Calculated properties

Pd3S4 (space group #166); optB86b-vdW; total magnetic moment 0.00 μB/formula unit